Simulation summary

| formula | space group | theory | minimum first-shell coordination distance d_min of Ag [Å] | distance from silver to the furthest atom in its first coordination sphere [Å] |
|---|---|---|---|---|
| monoclinic Ag₄Al₃GaTe₈ | Cm | r2SCAN | 2.735 | 2.841 |